Q: What does GGA-PBE give for K3Cl2Br (space group I4/mmm)?
A: The conventional cell volume (12 atoms) is 410.4 Å³.

Task: estimate the GGA-PBEsol result for NbTaLa2O8 (space group C2).
Answer: cell volume V 324.7 Å³ and number of formula units Z 2

Task: estimate the GGA-PBEsol result for InScSe2 (space group P-3m1).
Answer: unit cell volume (Z = 1) 98.49 Å³

Q: What does GGA-PBEsol give for AlMo4TiC2 (space group P-6m2)?
A: The unit cell volume (8 atoms) is 106.1 Å³.

Q: What does r²SCAN give for GdPd2P2 (space group I4/mmm)?
A: The unit cell volume (Z = 2) is 166.3 Å³ and the volume per atom is 16.63 Å³.

Q: What does PET-OMAD-S (machine-learned potential) give for Zn2PdCu3Ca (space group Fmm2)?
A: The unit cell volume is 411.8 Å³ and the number of formula units Z is 4.

Q: What does r²SCAN give for MgCdSn2O6 (space group R3)?
A: The unit cell volume (hexagonal axes, 30 atoms) is 363.6 Å³ and the volume per atom is 12.12 Å³.

Q: What does vdW-DF2 give for In2SbBi (space group I-42d)?
A: The conventional cell volume (Z = 4) is 674.1 Å³ and the volume per atom is 42.13 Å³.

Q: What does r²SCAN give for NbSc2SiO7 (space group Cm)?
A: The cell volume (Z = 2) is 280.2 Å³.

Q: What does r²SCAN give for Rh12Zr4P (space group Im-3m)?
A: The cell volume (Z = 2) is 517.5 Å³.

Task: estimate the r²SCAN result for MgTl2Cl4 (space group Pbam).
Answer: unit cell volume 385.0 Å³, number of formula units Z 2 and volume per atom 27.50 Å³

Task: estimate the r²SCAN+rVV10 result for SrSb2 (space group C2/m).
Answer: conventional cell volume 405.7 Å³ and number of formula units Z 4

Task: estimate the optB88-vdW result for LaSbS2Br2 (space group P21/c).
Answer: volume of the unit cell (48 atoms) 1365 Å³

Task: estimate the r²SCAN+rVV10 result for lanthanum yttriate (space group C2/m).
Answer: unit cell volume (20 atoms) 298.3 Å³

Task: estimate the SCAN+rVV10 result for TiW2Re4 (space group I4mm).
Answer: volume of the conventional unit cell (14 atoms) 208.5 Å³ and volume per atom 14.90 Å³

Q: What does GGA-PBE give for Co (space group Fmmm) (remark: not the ground state)?
A: The cell volume V (4 atoms) is 44.18 Å³.

Q: What does r²SCAN+rVV10 give for In3Ga5N8 (space group P3m1)?
A: The unit-cell volume is 205.0 Å³ and the number of formula units Z is 1.

Task: estimate the r²SCAN result for AlIn3Ca4 (space group P4/mmm).
Answer: cell volume V 221.1 Å³ and number of formula units Z 1

Task: estimate the rev-vdW-DF2 result for Ge2SSe (space group Pmc21).
Answer: unit cell volume 178.7 Å³ and number of formula units Z 2

Q: What does r²SCAN give for half-Heusler BiPdSc (space group F-43m)?
A: The unit-cell volume is 270.7 Å³, the number of atoms in the cell is 12 and the volume per atom is 22.56 Å³.

Q: What does r²SCAN+rVV10 give for Ce4PAt5 (space group C2/m)?
A: The unit cell volume is 755.6 Å³ and the number of atoms in the cell is 20.

Q: What does r²SCAN+U give for ferrous molybdate (space group P2/c)?
A: The unit cell volume is 133.8 Å³, the number of atoms in the cell is 12 and the volume per atom is 11.15 Å³.

Q: What does PET-OMAD-S+D3(BJ) (machine-learned potential) give for TaAgCl6 (space group R-3)?
A: The unit cell volume (hexagonal axes) is 542.7 Å³ and the number of atoms in the cell is 24.

Task: estimate the r²SCAN+SOC result for NbTiCN (space group Pmm2).
Answer: unit-cell volume (4 atoms) 43.06 Å³